First-principles data

Formula & Symmetry & Method & Remark & Result \\
\hline
zinc diarsenide & Pna21, No. 33 & DFT-r2SCAN & - & volume of the conventional unit cell (Z = 4) 279.8 Å³; volume per atom 23.32 Å³ \\
Heusler GeNi2Zn & - & DFT-PBEsol & - & volume of the conventional unit cell (Z = 4) 187.5 Å³ \\
CoP2U & P4/nmm, No. 129 & DFT (LDA) & doubtful & volume of the conventional unit cell (Z = 2) 117.6 Å³; volume per atom 14.70 Å³ \\
AgKO & Cmc21, No. 36 & DFT-r2SCAN & - & volume of the conventional unit cell (Z = 4) 297.4 Å³ \\